Computed values

Compound & Space group & Theory & Direct optical absorption onset E_onset at 1 μm⁻¹ [eV] & Theoretical absorption onset energy minus bandgap [eV] & Direct optical absorption onset E_onset at 10 μm⁻¹ [eV] & Coefficient of direct absorption for 589 nm light [per μm] & Ideal solar cell efficiency η (thickness L = 0.5 μm, direct absorption) [%] \\
\hline
La2Ti3O9 & P21 & r2SCAN shifted to the HSE06 gap & 4.62 & 0.22 & 5.23 & 0.00 & 0.0 \\
GeCPH6Cl3 & P1 & r2SCAN+rVV10 shifted to the HSE06 gap & 4.05 & 0.06 & 4.27 & 0.00 & 0.0 \\